Calculated properties

Crystal  Space group  Case  Method  Remark  Result
bismuth zinc titanate  Cm, #8  positive charge carriers (holes)  r2SCAN with spin–orbit coupling  -  Seebeck coefficient at 600 K (doping 1e+18 per cm³) 620 μV/K; Seebeck coefficient at 600 K (doping 1e+19 per cm³) 421 μV/K; Seebeck coefficient at 600 K (doping 1e+20 per cm³) 224 μV/K; Seebeck coefficient at 600 K (doping 1e+21 per cm³) 54 μV/K
YAlGeO5  Pbam  electrons  r2SCAN with spin–orbit coupling  -  Seebeck coefficient at 600 K (doping 1e+18 per cm³) -496 μV/K; Seebeck coefficient at 600 K (doping 1e+19 per cm³) -301 μV/K; Seebeck coefficient at 600 K (doping 1e+20 per cm³) -127 μV/K
K$_{2}$AuBi  Cmcm, #63  electron transport  HSE06 with spin–orbit coupling  -  Seebeck coefficient at 600 K (doping 1e+18 per cm³) -511 μV/K; Seebeck coefficient at 600 K (doping 1e+19 per cm³) -317 μV/K; Seebeck coefficient at 600 K (doping 1e+20 per cm³) -155 μV/K; Seebeck coefficient at 600 K (doping 1e+21 per cm³) -68 μV/K
potassium metatitanate  Cmcm, #63  electron transport  r2SCAN with spin–orbit coupling  -  Seebeck coefficient at 600 K (doping 1e+18 per cm³) -714 μV/K; Seebeck coefficient at 600 K (doping 1e+19 per cm³) -516 μV/K; Seebeck coefficient at 600 K (doping 1e+20 per cm³) -320 μV/K; Seebeck coefficient at 600 K (doping 1e+21 per cm³) -140 μV/K
perovskite lanthanum tungsten nitride  -  electron transport  r2SCAN with spin–orbit coupling  The undoped crystal's own electrons and holes change the coefficient by 10 μV/K or more up to 10¹⁸ per cm³ at 900 K, and the second set's often at heavier doping and lower temperature too. Those values hang on the gap, and on giving electrons and holes the same relaxation time. r2SCAN usually makes a gap too narrow. HSE06 gives these bands a gap of 1.91 eV  Seebeck coefficient at 600 K (doping 1e+18 per cm³) -713 μV/K; Seebeck coefficient at 600 K (doping 1e+19 per cm³) -514 μV/K; Seebeck coefficient at 600 K (doping 1e+20 per cm³) -317 μV/K; Seebeck coefficient at 600 K (doping 1e+21 per cm³) -130 μV/K
SiAs$_{2}$Te$_{4}$  R-3m, #166  electron transport  HSE06 with spin–orbit coupling  -  Seebeck coefficient at 600 K (doping 1e+20 per cm³) -156 μV/K; Seebeck coefficient at 600 K (doping 1e+21 per cm³) -97 μV/K
MoTe4Br  P-1  holes  r2SCAN with spin–orbit coupling  The undoped crystal's own electrons and holes change the coefficient by 10 μV/K or more up to 10¹⁹ per cm³ at 900 K, and the second set's often at heavier doping and lower temperature too. Those values, of which some even have their sign reversed, hang on the gap, and on giving electrons and holes the same relaxation time. r2SCAN usually makes a gap too narrow. HSE06 gives these bands a gap of 1.29 eV  Seebeck coefficient at 600 K (doping 1e+18 per cm³) 670 μV/K; Seebeck coefficient at 600 K (doping 1e+19 per cm³) 475 μV/K; Seebeck coefficient at 600 K (doping 1e+20 per cm³) 278 μV/K; Seebeck coefficient at 600 K (doping 1e+21 per cm³) 96 μV/K
La$_{3}$YSc$_{4}$O$_{12}$  Pm, #6  electron transport  HSE06 with spin–orbit coupling  -  Seebeck coefficient at 600 K (doping 1e+18 per cm³) -665 μV/K; Seebeck coefficient at 600 K (doping 1e+19 per cm³) -467 μV/K; Seebeck coefficient at 600 K (doping 1e+20 per cm³) -273 μV/K; Seebeck coefficient at 600 K (doping 1e+21 per cm³) -112 μV/K
vacancy-ordered double perovskite cesium hexachlorostannate  -  positive charge carriers (holes)  HSE06 with spin–orbit coupling  -  Seebeck coefficient at 600 K (doping 1e+18 per cm³) 795 μV/K; Seebeck coefficient at 600 K (doping 1e+19 per cm³) 597 μV/K; Seebeck coefficient at 600 K (doping 1e+20 per cm³) 398 μV/K; Seebeck coefficient at 600 K (doping 1e+21 per cm³) 203 μV/K
Na$_{6}$Ge$_{2}$S$_{7}$  C2/c, #15  electron transport  r2SCAN with spin–orbit coupling  -  Seebeck coefficient at 600 K (doping 1e+18 per cm³) -481 μV/K; Seebeck coefficient at 600 K (doping 1e+19 per cm³) -285 μV/K; Seebeck coefficient at 600 K (doping 1e+20 per cm³) -111 μV/K
DyCuSn  P6$_{3}$/mmc, #194  electron transport  r2SCAN with spin–orbit coupling  The undoped crystal's own electrons and holes change the coefficient by 10 μV/K or more up to 10²¹ per cm³ at 300 K, up to 10²¹ at 600 K and up to 10²¹ at 900 K, and the second set's often at heavier doping and lower temperature too. Those values hang on the overlap, and on giving electrons and holes the same relaxation time. r2SCAN can close a real gap. In the DFT code and without spin-orbit coupling, HSE06 gives these bands no gap  Seebeck coefficient at 600 K (doping 1e+18 per cm³) -7 μV/K; Seebeck coefficient at 600 K (doping 1e+19 per cm³) -7 μV/K; Seebeck coefficient at 600 K (doping 1e+20 per cm³) -7 μV/K; Seebeck coefficient at 600 K (doping 1e+21 per cm³) -8 μV/K
LaMgAuP$_{2}$  P3m1, #156  positive charge carriers (holes)  HSE06 with spin–orbit coupling  -  Seebeck coefficient at 600 K (doping 1e+18 per cm³) 530 μV/K; Seebeck coefficient at 600 K (doping 1e+19 per cm³) 336 μV/K; Seebeck coefficient at 600 K (doping 1e+20 per cm³) 155 μV/K; Seebeck coefficient at 600 K (doping 1e+21 per cm³) 48 μV/K
Li$_{2}$ZrTeO$_{6}$  R3, #146  positive charge carriers (holes)  r2SCAN with spin–orbit coupling  -  Seebeck coefficient at 600 K (doping 1e+18 per cm³) 857 μV/K; Seebeck coefficient at 600 K (doping 1e+19 per cm³) 659 μV/K; Seebeck coefficient at 600 K (doping 1e+20 per cm³) 461 μV/K; Seebeck coefficient at 600 K (doping 1e+21 per cm³) 265 μV/K
BeAlB  F-43m  holes  r2SCAN with spin–orbit coupling  The undoped crystal's own electrons and holes change the coefficient by 10 μV/K or more up to 10²⁰ per cm³ at 300 K, up to 10²⁰ at 600 K and up to 10²⁰ at 900 K, and the second set's often at heavier doping and lower temperature too. Those values hang on the gap, and on giving electrons and holes the same relaxation time. r2SCAN can close a real gap. HSE06 gives these bands a gap of 0.24 eV  Seebeck coefficient at 600 K (doping 1e+18 per cm³) 22 μV/K; Seebeck coefficient at 600 K (doping 1e+19 per cm³) 36 μV/K; Seebeck coefficient at 600 K (doping 1e+20 per cm³) 123 μV/K; Seebeck coefficient at 600 K (doping 1e+21 per cm³) 66 μV/K
copper(I) azide  I4$_{1}$/amd, #141  positive charge carriers (holes)  HSE06 with spin–orbit coupling  -  Seebeck coefficient at 600 K (doping 1e+18 per cm³) 624 μV/K; Seebeck coefficient at 600 K (doping 1e+19 per cm³) 426 μV/K; Seebeck coefficient at 600 K (doping 1e+20 per cm³) 236 μV/K; Seebeck coefficient at 600 K (doping 1e+21 per cm³) 96 μV/K
In$_{3}$AlAs$_{4}$  P-43m, #215  electron transport  HSE06 with spin–orbit coupling  -  Seebeck coefficient at 600 K (doping 1e+18 per cm³) -239 μV/K; Seebeck coefficient at 600 K (doping 1e+19 per cm³) -91 μV/K